1. LaNiRhGaSb (P4/nmm): DFT-r2SCAN permittivity at 633 nm (ε1) 0.75, permittivity at 633 nm (ε2) 15
2. lanthanum rhodium antimonide LaRh2Sb2 (P4/nmm): DFT-r2SCAN plasma frequency 3.50 eV, rms Fermi velocity 4.18 ×10⁵ m/s, resistivity times mean free path 18.2 ×10⁻¹⁶ Ω m², lowest plasma frequency 2.26 eV, highest plasma frequency 3.97 eV, resistivity times mean free path along best axis 14.4 ×10⁻¹⁶ Ω m²
3. TiTaC (C2/m): DFT-r2SCAN interband ε2 (0.5 eV) 20, interband ε2 (0.75 eV) 16, interband ε2 (1 eV) 16, interband ε2 (1.25 eV) 18, interband ε2 (1.5 eV) 18, interband ε2 (2 eV) 17
4. K3Na2Sr3Nb4Mo4O24 (P-43m): DFT-r2SCAN shear modulus 108 GPa, Young's modulus 274 GPa
5. potassium sodium thorium oxide K3NaTh2O6 (C2/c), hydrogen interstitial, growth conditions giving the lowest defect formation energy: r2SCAN with HSE06 band edges formation energy with Fermi level in mid gap 0.91 eV
6. C20H10BF2N3S4 (P-1), self-trapped hole: r2SCAN+rVV10 trapping energy 0.09 eV
7. K2CoSe2 (Ibam): r2SCAN+rVV10 bulk over shear modulus 2.42, longitudinal sound speed 3.48 km/s, transverse sound speed 1.79 km/s, mean sound speed 2.01 km/s, Debye temperature 197 K, minimum lattice thermal conductivity 0.42 W/(m K)
8. Cu3Al(100)/CaF2(111): r2SCAN+rVV10 shortest distance across 1.89 Å, interface dipole 1.51 eV
9. Ni2IrGa (P4/mmm): DFT-r2SCAN formation energy -0.24 eV/atom
10. indium gallium antimonide In3GaSb4 (P-43m), temperature: 600 K: r2SCAN+rVV10 frequency below which heat is carried (50%) 30 cm-1, frequency below which heat is carried (90%) 75 cm-1
11. amorphous In67Si15Sn10Zn8 oxide: DFT-r2SCAN (remark: a learned potential made the glass) static dielectric constant 13.026
12. SrCaBN2Cl (Pnma): an estimate of Ce³⁺'s light (r2SCAN+U ΔSCF and a learned potential's force constants, scaled to measurement) estimated energy of Ce³⁺'s 5d-4f emission 2.56 eV
13. Re-Al-Pb compound ReAlPb (I4mm): DFT (LDA) (remark: without LO-TO splitting) highest zone-center phonon 323 cm-1
14. ScMg6Ag (P-6m2): DFT-r2SCAN formation energy 0.00 eV/atom
15. niobium nickel oxide Nb3NiO8 (Cm): DFT-HSE06 density of states within about 0.4 eV of the Fermi level 0.092 states/eV per atom, spin polarisation near the Fermi level -0.15 %, largest spin moment on one atom 1.738 μB
16. film of Au(111) on Na2Te(111): r2SCAN+rVV10 with HSE06 band edges (remark: this method failed a lab check: a barrier's change between two metals on one substrate) electron barrier 1.37 eV, hole barrier 1.35 eV
17. Li2Al2Te3Se (C2): r2SCAN+rVV10 volume 27.8 Å³/atom
18. molybdic anhydride (P63): DFT-r2SCAN static dielectric constant 15.7 [observed: MoO3 (Pnma): static permittivity = 20 (300 K, average over directions)]
19. Hf-Fe-Rh compound Hf2FeRh (P4/mmm): DFT-r2SCAN mean Bader charge (Hf) 1.43 e, mean Bader charge (Fe) -1.05 e, mean Bader charge (Rh) -1.82 e
20. Pd-Cd-In compound Pd9CdIn2 (P-3m1): PET-MAD-S 1.6 (machine-learned potential) formation energy -0.43 eV/atom
21. CsRbH4N2 (Pm), -3% biaxial strain in the (001) plane: PET-MAD-S 1.6+D3(BJ) (machine-learned potential) energy relative to the unstrained cell 2.099 meV/atom, mean in-plane stress, positive in tension -0.720 GPa
22. (0 0 1) Ag2CdSiTeS3 surface (Cm): r2SCAN+rVV10 (remark: may be polar) surface energy 0.97 J/m2
23. yttrium cobalt germanide Y2CoGe3 (Cm): DFT-r2SCAN formation energy -0.62 eV/atom
24. GaBr2F (Pnna): r2SCAN+rVV10 electrons per atom (filled shells, Ga 4s) 0.8, band centre from the valence band top (filled shells, Ga 4s) -6.88 eV, electrons per atom (filled shells, Ga 4p) 0.8, band centre from the valence band top (filled shells, Ga 4p) -3.01 eV, electrons per atom (filled shells, Br 4p) 5.3, band centre from the valence band top (filled shells, Br 4p) -1.20 eV
25. rubidium magnesium hydride Rb3MgH5 (I4/mcm), neutral magnesium vacancy, Mg-rich: DFT-r2SCAN change of net moment 0.0 μB
26. (0 0 1) CuBS2 surface (P21/c): r2SCAN+rVV10 surface energy 0.23 J/m2
27. NaZnAsO4·2H2O (P-1): r2SCAN+SOC valence spin splitting 0.00 meV, valence spin splitting coefficient α 0.00 eV Å, conduction spin splitting 0.00 meV, conduction spin splitting coefficient α 0.00 eV Å
28. Mg-Hf-Pt-Pd compound MgHfPtPd (F-43m), (1 1 0) surface, d_slab = 11.4 Å: HISS work function 4.12 eV
29. radium americium oxide Ra4AmO5 (I4): DFT-r2SCAN plasma frequency 0.47 eV, rms Fermi velocity 1.32 ×10⁵ m/s, resistivity times mean free path 472 ×10⁻¹⁶ Ω m², lowest plasma frequency 0.29 eV, highest plasma frequency 0.54 eV, resistivity times mean free path along best axis 360 ×10⁻¹⁶ Ω m²
30. Y5Cu3 (P4/mmm): DFT-r2SCAN bulk modulus 59 GPa
31. magnesium cadmium zinc selenide Mg2CdZn2Se5 (Imm2): r2SCAN+rVV10 highest phonon frequency 327 cm-1, highest longitudinal phonon frequency at gamma 327 cm-1, mean phonon frequency 164 cm-1, Debye temperature of the mean phonon frequency 314 K, widest phonon gap 40 cm-1, zero point energy 30.5 meV/atom
32. zirconium titanium tin carbide ZrTiSnC (P63mc): DFT-r2SCAN states at the Fermi level per eV per atom of its element (Zr 4d) 0.57, states at the Fermi level per eV per atom of its element (Ti 3d) 0.75, states at the Fermi level per eV per atom of its element (Sn 5s) 0.020, states at the Fermi level per eV per atom of its element (Sn 5p) 0.22, states at the Fermi level per eV per atom of its element (C 2p) 0.057